Computed values

r²SCAN predicts that Bi2Ga4O9 in Pbam has an E above hull of 0.0 meV per atom, a cohesive energy per atom of 4.61 eV/atom, a theoretical density of 7.14 g/cm3 and a formation energy with SOC of -1.783 eV/atom.
r²SCAN predicts that TaIrSi in F-43m has an E above hull of 45 meV per atom, a cohesive energy per atom of 7.42 eV/atom, a theoretical density of 12.86 g/cm3 and a formation energy with SOC of -0.842 eV/atom.
r2SCAN+rVV10 gives K₂H₄TeO₆ in C2/c an E above hull of 0.0 meV per atom, a cohesive energy per atom of 3.76 eV/atom, a theoretical density of 3.09 g/cm3 and a formation energy with SOC of -1.385 eV/atom.
r2SCAN+U gives La₃YFe₄O₁₂ in Pm an E above hull of 12 meV per atom and a theoretical density of 6.36 g/cm3.